* ordered Hf0.5Zr0.5O2 (Pc), Al_Zr, ordered alloy phase: r2SCAN (remark: the host may rearrange around Al_Zr(+1)) (+/0) donor level above the valence band -0.10 eV
* bismuth sulfate (Bi2(SO4)3) (R-3): r2SCAN shifted to the HSE06 gap n_o(589 nm) 1.72, refractive index at 589 nm for light polarized along c 1.71
* barium samarium niobate (Ba2SmNbO6) (Fm-3m), (111) slab, terminated by half a plane of Sm, with Ba beneath: r2SCAN out-of-plane displacement of outer samarium atoms (positive away from the slab centre) -0.15 Å
* ordered Hf1.5Zr0.5Rh (P4mm): LAK near-Fermi-level density of states (DOS, window half-width ≈ 0.4 eV) 0.677 states/eV per atom
* Al4SiC2 (Pm): r2SCAN mass per unit volume 2.88 g/cc, signed distance to the hull of all other phases (positive above) 81 meV/atom, total DOS at the Fermi energy 0.14 per eV per atom
* SnInGeAs (R3m), temperature: 300: r2SCAN+rVV10 four-phonon contribution to the total scattering rate of heat-carrying phonons at 300 K (BTE, r2SCAN) 20.4 %, r2SCAN BTE mean free path Λ_50 at 50% thermal conductivity accumulation at 300 K 360.0 nm, isotope effect P = κ_pure/κ_nat − 1 on the lattice thermal conductivity at 300 K in vdW-corrected r2SCAN 3.4 %
* AgBC4N4 (P-43m): LDA computed width of the largest electronic gap close to E_F 4.395 eV, computed gap between the highest occupied and lowest unoccupied levels 4.395 eV
* SnNiPtLa (R3m): PBEsol Debye temperature (elastic) 217.9 K
* Fm-3m Al(111) deposited on P6/mmm YGa2(0001): r2SCAN+rVV10 interfacial work of separation 2.35 J/m2, minimum interfacial distance 2.89 Å, junction contact potential 0.280 eV
* TiTe5 (P2/m): r2SCAN+rVV10 barrier height for layer gliding 2.30 meV Å⁻², sliding energy barrier (higher value if there are two interlayer gaps) 2.30 meV Å⁻²
* glassy Ta0.73Si0.27O2.365: r2SCAN+rVV10 (remark: a learned potential made the glass; this method failed its lab check; its conductivities tend to be low) κ_AF(100 K) 0.323 W/m·K, κ_AF(150 K) 0.422 W/m·K, κ_AF(200 K) 0.492 W/m·K, κ_AF(250 K) 0.546 W/m·K, κ_AF(400 K) 0.645 W/m·K, κ_AF(500 K) 0.681 W/m·K
* PdVF6 (P-1): r2SCAN+U upper limit of the phonon spectrum 703 cm^-1, maximum ω_LO(Γ) 703 cm^-1, ⟨ω_ph⟩ 290 cm^-1, Debye temp. (from avg. phonon frequency) 557 K, max. phononic bandgap width 12 cm^-1, zero-point energy 54.0 meV/atom
* FeFr2F6 (I4/mmm): r2SCAN+U shifted to the HSE06 gap computed absorption onset energy minus bandgap 0.12 eV, direct absorption onset at α = 10 μm⁻¹ 4.21 eV, absorption coefficient at 589 nm from direct transitions 0.00 per μm, ideal solar cell efficiency for a 0.5 μm thick absorber with direct absorption only 3.7 %
* Cr2ScAgO8 (I-4m2): HSE06+SOC intrinsic Seebeck coefficient along the a axis at 900 K -615 μV K⁻¹, intrinsic c-axis thermopower at 900 K -585 μV K⁻¹
* Cr5MgS8 (I-4m2): r2SCAN ⟨ω_ph⟩ 250 cm^-1, Debye temp. (from avg. phonon frequency) 480 K, max. phononic bandgap width 0 cm^-1, zero-point energy 46.5 meV/atom, mass-specific isochoric heat capacity at 298 K 0.566 J g⁻¹ K⁻¹
* C4H14Al2N2O10P2 (P21/c): r2SCAN+rVV10 shifted to the HSE06 gap static index of refraction (electronic only) 1.59, high-frequency dielectric constant ε_∞ 2.53, index of refraction at 589 nm 1.60, zero-frequency electronic birefringence Δn(0) 0.009, birefringence value (Δn) at λ = 589 nm 0.009, V-number 85
* CNAS (NbAl3Ca3Si2O14), Pr_Ca: r2SCAN with HSE06 band edges (remark: further charges may be stable) number of unpaired electrons outside 4f shells in charge state +1 0.00, number of unpaired electrons outside 4f shells in charge state 0 1
* SnAg2Y2 (P4/mbm): r2SCAN imaginary part of the interband dielectric function at 3 eV 14, imaginary part of the interband dielectric function at 5 eV 4.9
* IrCo3 (Cmmm): r2SCAN magnitude of m_s(Co) with SOC 2.05 μB, magnitude of m_s(Ir) with SOC 0.70 μB, total spin moment M_spin with spin–orbit coupling (SOC) 6.56 μB per formula unit
* InZr3 (Pmmm): LDA near-Fermi-level density of states (DOS, window half-width ≈ 0.2 eV) 1.159 states/eV per atom
* FeCs2F5 (P4/mmm): r2SCAN+U Fe–F nearest-neighbor distance 1.92 Å, Cs–F nearest-neighbor distance 3.11 Å
* BaSrAg4 (Immm): r2SCAN main component V_zz of the EFG tensor at Ba -1.27 ×10²¹ V/m², Ba-site field-gradient asymmetry parameter 0.29, Ba quadrupolar coupling constant C_Q (absolute value) 7.25 MHz, highest ν_NQR(Ba) 3.68 MHz, main component V_zz of the EFG tensor at Sr 0.41 ×10²¹ V/m², Sr-site field-gradient asymmetry parameter 0.72
* Al5P2AsSb2 (Imm2), pressure: 3 GPa: r2SCAN volume per atom 23.4 A^3/atom
* CuCaAs(11-20) surface (P-6m2), thickness t = 8.1 Å: HSE06 surface ionization potential 3.78 eV